We ran r2SCAN shifted to the HSE06 gap on Rb3V5O14 (P31m) and found that its energy at which direct absorption first reaches 1 per micrometre is 3.58 eV, its calculated absorption onset energy minus bandgap is 0.08 eV, its energy at which direct absorption first reaches 10 per micrometre is 3.69 eV, its direct absorption coefficient at 589 nm is 0.00 per μm and its ideal solar cell efficiency η (thickness L = 0.5 μm, direct absorption) is 0.9 %.
We ran r2SCAN+rVV10 on LaZnInSe3 (Pnma) and found that its average La Bader charge is 1.85 e, its average Zn Bader charge is 0.75 e, its average In Bader charge is 0.65 e and its average Se Bader charge is -1.08 e.
When BaScGeF (P4/nmm) (-1% biaxial strain in the (110) plane) is calculated with r²SCAN, the mean atomic volume is 25 Å³/atom.
We ran r²SCAN on LaYMn2Si2C (Cm) and found that its stiffness coefficient c46 is 3.8 GPa.
When SrPdIrGe2 (I-4m2) is calculated with PBEsol, the lowest q = 0 optical phonon frequency ν_opt (minus sign if imaginary) is 109.7 cm-1, the phonon-limited in-plane resistivity ρ_ab at 300 K is 33.41 μΩ·cm, the ρ_ph(300 K) along c is 30.16 μΩ·cm, the λ is 0.435 and the 300 K electron mean free path is 4.847 nm.
When phosphorus on the arsenic site (PAs) (site 1 of 2) in In4NAs3 (Amm2) (1 in 12) is calculated with r²SCAN, the near-Fermi-level density of states (DOS, window half-width ≈ 0.4 eV) is 0.146 states/eV per atom.
We ran r2SCAN with HSE06 band edges on fluorine on the oxygen site (FO) in B1 barium monoxide (in the growth that favours it most) (remark: further charges may be stable) and found that its ΔE_f(q = +1) with the Fermi energy at the VBM is -3.01 eV.
When BaWO4(001) with an Ir(111) overlayer is calculated with r2SCAN+rVV10 with HSE06 band edges, the Schottky barrier to the conduction band is 2.42 eV.
When CaCdHf2O6 (R3) (temperature: 300) is calculated with r²SCAN, the r2SCAN Boltzmann-transport lattice thermal conductivity κ_l along the best-conducting direction at 300 K is 7.75 W/mK, the r2SCAN-BTE orientationally averaged lattice thermal conductivity at 300 K in the isotopically pure limit is 7.08 W/mK, the τ_4ph⁻¹/τ_tot⁻¹ for heat-carrying modes (r2SCAN-BTE, T = 300 K) is 6.4 %, the κ-weighted median phonon MFP (r2SCAN, BTE, 300 K) is 84.9 nm, the phononic thermal conductivity κ_ph parallel to the crystallographic a axis at 300 K from the BTE at the r2SCAN level is 7.75 W/mK and the lattice thermal cond. κ_latt ∥ b (T = 300 K, r2SCAN, Boltzmann eq.) is 7.75 W/mK.
When CrVO4-type indium(III) phosphate is calculated with r²SCAN, the Pugh's ratio B/G is 1.74, the longitudinal sound velocity v_L is 6.10 km/s, the speed of sound (transverse waves) is 3.48 km/s, the Debye-averaged speed of sound is 3.87 km/s, the Θ_D is 501 K and the minimum lattice contribution to the thermal conductivity is 1.4 W/mK.
We ran r²SCAN on CoNi2Cu (Pmmm) and found that its shortest Ni–Ni bond length is 2.45 Å, its minimum cobalt–nickel bond distance d_min is 2.46 Å and its shortest Cu–Cu bond length is 2.48 Å.
We ran HSE06 on the (100) surface plane of LiGaCl4 (lithium tetrachlorogallate) (P2_1/c) (Cl-terminated, with Li beneath, from the bulk band edges) and found that its surface ionization potential is 8.8 eV.